DFT results

- AgIn₃P₂Se₂ (P-4m2): r2SCAN hole Fröhlich mass 0.53 m₀, electron Fröhlich mass 0.067 m₀
- ordered W₀.₂₅Mo₀.₇₅Se₂ (P-6m2): r2SCAN hole Fröhlich mass 1.4 m₀, electron Fröhlich mass 0.62 m₀